With r2SCAN+rVV10 shifted to the HSE06 gap, we obtain for KInBr4 [Pnna] a refractive index at long wavelengths of 1.79, an electronic permittivity of 3.22, a refractive index at 589 nm of 1.84, a birefringence at long wavelengths of 0.010, a birefringence at 589 nm of 0.009 and a Abbe number of 25.
With r2SCAN, we obtain for BaPd3Zn9 [C2/m] an electrons per atom (filled shells, Ba 5p) of 6.0, a band centre from the Fermi level (filled shells, Ba 5p) of -13.44 eV, an electrons per atom (filled shells, Pd 4d) of 9.6, a band centre from the Fermi level (filled shells, Pd 4d) of -3.36 eV, an electrons per atom (filled shells, Zn 3d) of 10 and a band centre from the Fermi level (filled shells, Zn 3d) of -7.55 eV.
With r2SCAN+rVV10, we obtain for AlPO2S2 [P42/m] a volume of 19.3 Å³/atom.
With r2SCAN with spin–orbit coupling, we obtain for conduction-band electrons in beta-Pt2Si (remark: The undoped crystal's own electrons and holes change the coefficient by 10 μV/K or more up to 10²¹ per cm³ at 300 K, up to 10²¹ at 600 K and up to 10²¹ at 900 K, and the second set's often at heavier doping and lower temperature too. Those values, of which some even have their sign reversed, hang on the overlap, and on giving electrons and holes the same relaxation time. HSE06 gives these bands no gap) a Seebeck coefficient at 300 K (doping 1e+18 per cm³) of 7 μV/K, a Seebeck coefficient at 300 K (doping 1e+19 per cm³) of 7 μV/K, a Seebeck coefficient at 300 K (doping 1e+20 per cm³) of 7 μV/K and a Seebeck coefficient at 300 K (doping 1e+21 per cm³) of 8 μV/K.
With r2SCAN, we obtain for GaBiAl2O6 [R3] (2 + 2 superlattice) a volume of 10.1 Å³/atom.
Calculations on K4BeAs2 [R-3m] with HSE06 with spin–orbit coupling yield a undoped Seebeck coefficient (900 K) of -786 μV/K.
With r2SCAN+U, we obtain for Li2CuCdF6 [C2/c] a formation energy of -2.53 eV/atom.
With r2SCAN, we obtain for BiZnO3 [R3] (remark: signs depend on the cell's orientation) a second-harmonic coefficient (d31) of -24.1 pm/V, a second-harmonic coefficient (d22) of 14.4 pm/V, a second-harmonic coefficient (d11) of 13.2 pm/V and a second-harmonic coefficient (d33) of -8.66 pm/V.
Calculations on C14H17ClO3S [P21] with r2SCAN+rVV10 yield an energy above hull of 167 meV/atom, a cohesive energy of 4.70 eV/atom and a density of 1.43 g/cm³.
With r2SCAN+rVV10, we obtain for Cs3HoY2S6 [C2/m] (remark: 4f levels left out) an energy above hull of 3 meV/atom and a density of 4.53 g/cm³.
Calculations on Li2Sr4Si4ON8 [P4/mnc] with r2SCAN yield a mean Bader charge (Li) of 0.86 e, a mean Bader charge (Sr) of 1.51 e, a mean Bader charge (Si) of 3.19 e, a mean Bader charge (O) of -1.57 e and a mean Bader charge (N) of -2.37 e.
Calculations on BeCl2·4H2O [P21/c] with HSE06 yield a computed least direct gap of 6.88 eV and a computed band gap with spin-orbit coupling of 6.87 eV.
Calculations on SrIrSb [Pnma] with r2SCAN yield a formation energy of -0.67 eV/atom.
Calculations on the La-N pair (La_Zr–N_O) in baddeleyite (ZrO2) with HSE06 (remark: the host may rearrange around La_Zr–N_O(+6); La_Zr–N_O(+6) may not be converged; the host may rearrange around La_Zr–N_O(+5); La_Zr–N_O(+5) may not be converged) yield a transition level above valence band (+6/+5) of 0.24 eV and a transition level below conduction band (+6/+5) of 4.97 eV.
With PBEsol, we obtain for Nb5Ru [Cmmm] a formation energy of -0.15 eV/atom.
With SCAN, we obtain for TaNb5P6 [Amm2] a density of states within about 0.4 eV of the Fermi level of 0.294 states/eV per atom.